non-crystalline W₇₆Mo₂₄ by r²SCAN (remark: a learned potential made the glass; some cells are partly ordered; not converged) => thermoelectric power at 300 K -2.2 μV/K
non-crystalline Cu₅₇Ta₃₇Zr₆ by r²SCAN (remark: a learned potential made the glass; the alloy has partly unmixed; not converged) => thermoelectric power at 300 K 2.9 μV/K